We ran r²SCAN on LiMgPtAl in #216 and found that its interband part of Im ε(ω) at a photon energy of 0.5 eV is 27, its interband part of Im ε(ω) at a photon energy of 0.75 eV is 33, its interband part of Im ε(ω) at a photon energy of 1 eV is 17, its interband part of Im ε(ω) at a photon energy of 1.25 eV is 9.4, its interband part of Im ε(ω) at a photon energy of 1.5 eV is 5.2 and its interband part of Im ε(ω) at a photon energy of 2 eV is 2.5.

We ran r²SCAN on Nb2Se in #12 and found that its interband part of Im ε(ω) at a photon energy of 3 eV is 16 and its interband part of Im ε(ω) at a photon energy of 5 eV is 11.

When Ni8RuS8 in Fm-3m is calculated with r²SCAN, the interband part of Im ε(ω) at a photon energy of 3 eV is 8.6 and the interband part of Im ε(ω) at a photon energy of 5 eV is 3.9.

When Zr7Co2Pt2 in #44 is calculated with r²SCAN, the interband part of Im ε(ω) at a photon energy of 0.5 eV is 100, the interband part of Im ε(ω) at a photon energy of 0.75 eV is 60, the interband part of Im ε(ω) at a photon energy of 1 eV is 44, the interband part of Im ε(ω) at a photon energy of 1.25 eV is 37, the interband part of Im ε(ω) at a photon energy of 1.5 eV is 30 and the interband part of Im ε(ω) at a photon energy of 2 eV is 22.

We ran r²SCAN on Mn2Co in #139 and found that its interband part of Im ε(ω) at a photon energy of 3 eV is 19 and its interband part of Im ε(ω) at a photon energy of 5 eV is 7.9.

We ran r²SCAN on LaPt2GaSi in #129 and found that its interband part of Im ε(ω) at a photon energy of 3 eV is 9.6 and its interband part of Im ε(ω) at a photon energy of 5 eV is 8.7.

When Ba2Mg4AuGe3 in #115 is calculated with r²SCAN, the interband part of Im ε(ω) at a photon energy of 0.5 eV is 16, the interband part of Im ε(ω) at a photon energy of 0.75 eV is 18, the interband part of Im ε(ω) at a photon energy of 1 eV is 32, the interband part of Im ε(ω) at a photon energy of 1.25 eV is 18, the interband part of Im ε(ω) at a photon energy of 1.5 eV is 14 and the interband part of Im ε(ω) at a photon energy of 2 eV is 11.

We ran r²SCAN on LaCo2Ru in #166 and found that its interband part of Im ε(ω) at a photon energy of 3 eV is 19 and its interband part of Im ε(ω) at a photon energy of 5 eV is 6.9.